DFT results

With rVV10, we obtain for a neutral Al-on-Au antisite defect (Al(Au)) in ZrAuAl2 in P4/mmm (32-atom cell) an electronic density of states near the Fermi level (within about 0.4 eV) of 0.375 states/eV per atom.
Calculations on Zr4In2AlGa in Cmmm (+2% biaxial strain in the (001) plane, other dimensions held) with r2SCAN yield an electronic density of states near the Fermi level (within about 0.4 eV) of 0.626 states/eV per atom, a strain energy per atom of 12.38 meV/atom and a mean in-plane stress σ∥ (positive = tensile) of 4.600 GPa.
With vdW-DF2, we obtain for an In substitutional on Al (In(Al)) in Ba2ZnAl in R3m (1 in 7) an electronic density of states near the Fermi level (within about 0.4 eV) of 1.174 states/eV per atom.
With r2SCAN, we obtain for YRhNiIn in Imm2 an electronic density of states near the Fermi level (within about 0.4 eV) of 0.664 states/eV per atom and a frequency of the highest optical mode at Γ in the computed cell of 197.9 cm⁻¹.
Calculations on PtCo3Si8 in Cmmm with PBEsol yield an electronic density of states near the Fermi level (within about 0.4 eV) of 0.287 states/eV per atom.
With r2SCAN+rVV10, we obtain for a Pd substitutional on Si (Pd(Si)) in B20 NiSi (1 in 16) an electronic density of states near the Fermi level (within about 0.4 eV) of 0.292 states/eV per atom.
Calculations on FeCo3 in P4/mmm with LDA (remark: not the ground state; doubtful) yield an electronic density of states near the Fermi level (within about 0.4 eV) of 1.675 states/eV per atom, a largest on-site spin moment of 1.599 μ_B, a magnetocrystalline anisotropy energy (positive for an easy axis) of 0.019 meV/atom, a uniaxial magnetocrystalline anisotropy constant Ku (positive for easy axis) of 0.307 MJ/m³ and an orbital magnetic moment μL of the most magnetic species of 0.045 μ_B.
With r2SCAN, we obtain for a neutral missing Ca atom (v(Ca)) (next to 3 Ca, 1 La and 12 Ni) in Ca3LaNi8 in R3m (36-atom cell) an electronic density of states near the Fermi level (within about 0.4 eV) of 0.781 states/eV per atom.
Calculations on Ti6Ni7Al16 in Fm-3m with HISS yield an electronic density of states near the Fermi level (within about 0.4 eV) of 0.238 states/eV per atom.
Calculations on Ta2MoWN4 in Amm2 with r2SCAN yield an electronic density of states near the Fermi level (within about 0.4 eV) of 0.387 states/eV per atom, a frequency of the highest optical mode at Γ in the computed cell of 630.1 cm⁻¹ and an energy relative to the composition-weighted average of Mo3WN4 and Ta3WN4 in their P-6m2 forms of -1.009 meV/atom.
Calculations on MnB2 in P6/mmm with HSE06 yield an electronic density of states near the Fermi level (within about 0.4 eV) of 0.066 states/eV per atom and a largest on-site spin moment of 3.262 μ_B. In experiments on it, the ordered moment is 2.6 μB (for Mn, 77 K).
With HSE06, we obtain for Au substituting for Zn in Mg2IrZn2 in C2/c (1 in 12) an electronic density of states near the Fermi level (within about 0.4 eV) of 0.271 states/eV per atom.
With r2SCAN, we obtain for La3Ni2S6 in I4/mmm (+2.4% biaxial strain in the (001) plane, other dimensions held) an electronic density of states near the Fermi level (within about 0.4 eV) of 0.483 states/eV per atom, a strain energy per atom of 15.55 meV/atom and a mean in-plane stress σ∥ (positive = tensile) of 4.449 GPa.
Calculations on WVO4 in I4_1md with TASK yield an electronic density of states near the Fermi level (within about 0.4 eV) of 0.351 states/eV per atom.
With HSE06, we obtain for MgPtPd2 in P4/mmm an electronic density of states near the Fermi level (within about 0.4 eV) of 0.588 states/eV per atom.
Calculations on Mo2Ru in Fd-3m with WC yield an electronic density of states near the Fermi level (within about 0.4 eV) of 0.743 states/eV per atom.